Computed values

Ga2InSc3 (P4/mmm, #123) by DFT (r2SCAN) => cell volume per atom 19.8 A^3/atom
Ag3Cd2BiO6 (C2/m), -3% biaxial strain in the (010) plane by DFT (LDA) => cell volume per atom 14.9 A^3/atom
C10H10N2O2S (Cc, #9) by r2SCAN+rVV10 => cell volume per atom 10.0 A^3/atom
ScAg2YO4 (P-31m, #162) by DFT (r2SCAN) => cell volume per atom 15.1 A^3/atom
Ni5CoH3 (P31m, #157) by DFT (r2SCAN) => cell volume per atom 7.7 A^3/atom
Ti6GaAs2 (P-62m) by hybrid DFT (HSE06) => cell volume per atom 16.0 A^3/atom
AlV8Ta3 (R3m, #160) by DFT (r2SCAN) => cell volume per atom 14.8 A^3/atom
Ir2CaBaGe6 (Amm2, #38), under 6 GPa pressure by hybrid DFT (HSE06) => cell volume per atom 19.2 A^3/atom
MnTlSbI6 (P312, #149) by r2SCAN+U+rVV10 => cell volume per atom 41.2 A^3/atom
InBiAsP (R3m, #160), periodic 2/2 multilayer by DFT (PBEsol) => cell volume per atom 23.3 A^3/atom
BiLaO3 (R3c, #161) by DFT (r2SCAN) => cell volume per atom 17.1 A^3/atom
Ca2PtCu3Al4 (P-4m2) by DFT (r2SCAN) => cell volume per atom 18.0 A^3/atom